1. cubic zinc lanthanum oxide (ZnLa3O) (Pm-3m), in the MgLa3O lattice: HSE06 lowest zone-centre optic mode frequency (negative when imaginary) 64.20 cm⁻¹
2. trigonal calcium scandium copper germanide (CaScCu2Ge2) (P-3m1): HSE06 lowest zone-centre optic mode frequency (negative when imaginary) 44.40 cm⁻¹
3. tetragonal Cu2 La1 Lu1 O2 Se2 (P4mm), +1% (100) biaxial strain: PBEsol lowest zone-centre optic mode frequency (negative when imaginary) 49.26 cm⁻¹
4. tetragonal intermetallic PtCu2Al (I-4m2): HSE06 lowest zone-centre optic mode frequency (negative when imaginary) 104.8 cm⁻¹
5. tetragonal strontium lead phosphide (SrPbP) (P4/nmm), 4.5 GPa: r2SCAN lowest zone-centre optic mode frequency (negative when imaginary) 40.60 cm⁻¹
6. T′-lanthanum cuprate, -0.75% (100) biaxial strain: HSE06 lowest zone-centre optic mode frequency (negative when imaginary) 124.8 cm⁻¹
7. hexagonal delafossite ScCuO2, +2% strain applied along the [0001] axis: r2SCAN lowest zone-centre optic mode frequency (negative when imaginary) 60.79 cm⁻¹, mean electronic dielectric constant ε_∞ 5.498, static refractive index n(0) averaged over directions 2.345, linear birefringence (e-ray index minus o-ray index) -0.175
8. rhombohedral ordered MgSe0.5Te0.5 (R3m), -1.2% (0001) biaxial strain: PBEsol lowest zone-centre optic mode frequency (negative when imaginary) 42.07 cm⁻¹
9. orthorhombic scandium tantalum oxide (Sc3TaO7) (C222_1): r2SCAN lowest zone-centre optic mode frequency (negative when imaginary) -59.36 cm⁻¹
10. trigonal cesium rubidium tungsten fluoride (CsRbWF6) (P3m1): HSE06 lowest zone-centre optic mode frequency (negative when imaginary) -281.2 cm⁻¹
11. orthorhombic ordered BaSe0.25S0.5Te0.25 (Pmmm): PBEsol lowest zone-centre optic mode frequency (negative when imaginary) 41.14 cm⁻¹
12. tetragonal intermetallic ScFeGa5 (P4/mmm): HSE06 lowest zone-centre optic mode frequency (negative when imaginary) 96.31 cm⁻¹
13. monoclinic intermetallic MoCu2Al (P2/m): EAM (force field) lowest zone-centre optic mode frequency (negative when imaginary) -53.97 cm⁻¹
14. FeCoNi (I4mm): r2SCAN lowest zone-centre optic mode frequency (negative when imaginary) 145.3 cm⁻¹
15. tetragonal beryllium mercury zinc telluride (BeHgZn2Te4) (I-4): PET-OMat-S (machine-learned potential) lowest zone-centre optic mode frequency (negative when imaginary) 42.98 cm⁻¹, average κ_L at 300 K 2.817 W/mK, 300 K lattice thermal conductivity (LTC) transverse to the c axis 3.120 W/mK, κ_L,c(300 K) 2.209 W/mK, directionally averaged lattice thermal conductivity at 300 K without isotope scattering 2.863 W/mK
16. LaYAuZn (F-43m): PBEsol lowest zone-centre optic mode frequency (negative when imaginary) 60.12 cm⁻¹
17. HfAu2Al (P63/mmc): PBEsol lowest zone-centre optic mode frequency (negative when imaginary) 60.61 cm⁻¹
18. MnAlF5 (Immm): CHGNet 0.3.0 (machine-learned potential) lowest zone-centre optic mode frequency (negative when imaginary) -51.17 cm⁻¹
19. TiAg2Sb (P4/mmm): PBEsol lowest zone-centre optic mode frequency (negative when imaginary) 72.90 cm⁻¹, ρ_ph(300 K) in the ab plane 17.17 micro-ohm cm, c-axis electron-phonon resistivity at 300 K 51.99 micro-ohm cm, λ_ep 0.234, electron mean free path λ (300 K) 7.178 nm
20. Ta2Zr2CN (P3m1): PET-OMAD-S (machine-learned potential) lowest zone-centre optic mode frequency (negative when imaginary) 52.37 cm⁻¹
21. orthorhombic intermetallic Pd3Sn (Pmmn): PBEsol lowest zone-centre optic mode frequency (negative when imaginary) 71.00 cm⁻¹
22. cubic intermetallic ScRuRhGa (F-43m): HISS lowest zone-centre optic mode frequency (negative when imaginary) 190.0 cm⁻¹
23. trigonal calcium manganese arsenide (CaMn2As2) (P-3m1): PBEsol (remark: not the ground state) lowest zone-centre optic mode frequency (negative when imaginary) 103.2 cm⁻¹
24. In4Bi (P-3m1), -0.8% uniaxial strain along [1-100]: MACE-MPA-0 (machine-learned potential) lowest zone-centre optic mode frequency (negative when imaginary) 11.68 cm⁻¹
25. MgTi2B6 (P6/mmm): PET-MAD-S 1.6 (machine-learned potential) lowest zone-centre optic mode frequency (negative when imaginary) 310.8 cm⁻¹
26. tetragonal intermetallic ScZnAg2 (P4mm): PBEsol lowest zone-centre optic mode frequency (negative when imaginary) 117.2 cm⁻¹
27. monoclinic ordered Cd0.5Zn0.5Se0.25S0.75 (C2), in the Mg2Zn2SeS3 lattice: PBEsol lowest zone-centre optic mode frequency (negative when imaginary) 53.03 cm⁻¹, mean electronic dielectric constant ε_∞ 6.572, static refractive index n(0) averaged over directions 2.563
28. monoclinic Cd3 Hg3 S4 Se2 (Cm): PET-MAD-S 1.6 (machine-learned potential) lowest zone-centre optic mode frequency (negative when imaginary) 24.20 cm⁻¹
29. montroydite (mercury(II) oxide) (Pnma): r2SCAN+D3(BJ) lowest zone-centre optic mode frequency (negative when imaginary) 37.46 cm⁻¹
30. beta-zirconium monosilicide, +1.2% strain applied along the [010] axis: r2SCAN lowest zone-centre optic mode frequency (negative when imaginary) 161.1 cm⁻¹
31. Rb2TeO2F4 (I4/m), -0.8% uniaxial strain along [001]: r2SCAN lowest zone-centre optic mode frequency (negative when imaginary) 56.79 cm⁻¹, mean electronic dielectric constant ε_∞ 2.120, static refractive index n(0) averaged over directions 1.456, linear birefringence (e-ray index minus o-ray index) 0.044
32. rhombohedral Ca1 Mg2 O8 P2 (R-3): r2SCAN+D4 lowest zone-centre optic mode frequency (negative when imaginary) -35.47 cm⁻¹, mean electronic dielectric constant ε_∞ 2.820, static refractive index n(0) averaged over directions 1.679, linear birefringence (e-ray index minus o-ray index) -0.004